SnPtHo (P-62m) was studied in r2SCAN, where its S11 + S12 at 0 K equals 5.50 1/TPa, its elastic compliance constant s13 at T = 0 K equals -3.01 1/TPa and its elastic compliance constant s33 at T = 0 K equals 9.30 1/TPa.
Within r2SCAN, Cu2GaAlS4 (I-4) is found to have a S11 + S12 at 0 K of 9.94 1/TPa, an elastic compliance constant s13 at T = 0 K of -5.84 1/TPa and an elastic compliance constant s33 at T = 0 K of 15.3 1/TPa.